{"formula": "Ti₂Se", "sg": "C2/m", "xc": "DFT (r2SCAN)", "elastic stiffness C44 [GPa]": 63.0, "elastic stiffness C55 [GPa]": 34.3, "elastic stiffness C66 [GPa]": 57.2, "elastic stiffness C15 [GPa]": -7.1, "elastic stiffness C25 [GPa]": 0.9, "elastic stiffness C35 [GPa]": -5.1}
{"formula": "Ti5MoIr6", "sg": "Immm", "xc": "DFT (r2SCAN)", "computed band gap Eg [eV]": 0.00}